* amorphous B70P30 oxide: r2SCAN+rVV10 (remark: a learned potential made the glass; this method failed its lab check; its conductivities tend to be low) AF thermal conductivity at 100 K 0.340 W/m·K, AF thermal conductivity at 150 K 0.476 W/m·K, AF thermal conductivity at 200 K 0.584 W/m·K, AF thermal conductivity at 250 K 0.671 W/m·K, AF thermal conductivity at 400 K 0.853 W/m·K, AF thermal conductivity at 500 K 0.931 W/m·K
* Ba3Hf2O5S2 [I4/mmm]: r²SCAN energy separation ΔE to the next valence band 0.00 eV
* GaZnKBr₄ [P2₁/m, no. 11]: r²SCAN r2SCAN gap without SOC 3.84 eV
* platinum(II) sulfide (PtS) [P4₂/m, no. 84]: r²SCAN electron-phonon contribution to the band gap temperature coefficient at 300 K (fixed lattice) -0.15 meV/K, constant-volume zero-point band-gap renormalisation -24 meV, explicit electron-phonon contribution to the Eg shift at 300 K (zero-point plus thermal) -55 meV
* spinel magnesium indium oxide [Fd3̄m, no. 227], (110)-oriented surface, terminated by a half-occupied layer of InO₂, with MgInO₂ beneath, from the bulk band edges: HSE06 CBM depth below vacuum 4.1 eV
* (HBr)(Br2) [P-1]: r2SCAN+rVV10 cohesive energy 1.82 eV atom⁻¹, ρ 3.80 g/cm^3
* ZnSrBaP₂ [Cmc2₁, no. 36]: r2SCAN+rVV10 and r2SCAN stiffness coefficient c11 107 GPa, stiffness coefficient c12 34.3 GPa, stiffness coefficient c13 29.9 GPa, stiffness coefficient c22 85.0 GPa, stiffness coefficient c23 39.1 GPa, stiffness coefficient c33 57.2 GPa
* KMnCl3·2H2O [P-1]: r2SCAN+U shifted to the HSE06 gap long-wavelength refractive index 1.62, optical permittivity ε_opt 2.63, n(589 nm) 1.64, birefringence Δn at long wavelengths 0.071, birefringence at 589 nm 0.075, Abbe's number 48
* AlMgY [P6̄2m, no. 189], (101̄0)-oriented surface, AlMgY-terminated, with Mg beneath: r²SCAN work function φ 3.5 eV
* UTl₂RbTe₄ [P2/m, no. 10]: r2SCAN+rVV10 magnetic moment 0.0 μ_B/atom
* SrVB₂O₆ [P1̄, no. 2], (100)-oriented surface, terminated by a half-occupied layer of O, with B, O, a half-occupied layer of O and SrV beneath: r2SCAN+U E_surf 0.7 J/m²
* amorphous SiO₂/largely crystalline HfO₂ stack with an Dy–Ge oxide layer, 50% Dy and 50% Ge: r2SCAN with HSE06's opening (remark: a learned potential made the glass; 4f levels left out) calculated VBM-to-CBM gap of the slab 4.908 eV
* Sr2Ru4SiGe3 [Amm2]: vdW-DF2 DOS within ~0.4 eV of EF 0.521 states/eV per atom, mixing energy relative to SrRu₂Ge₂ and SrRu₂Si₂ in the I4/mmm structure -3.328 meV atom⁻¹
* Zn₂Ni₃W [P4/mmm, no. 123]: r²SCAN DOS within ~0.2 eV of EF 0.514 states/eV per atom
* CdBaOS [P6₃mc, no. 186]: r²SCAN energy above hull (E_hull) 0.0 meV atom⁻¹, cohesive energy 4.12 eV atom⁻¹, ρ 5.17 g/cm^3
* MgNi2P2 [I4/mmm]: r²SCAN B0 145 GPa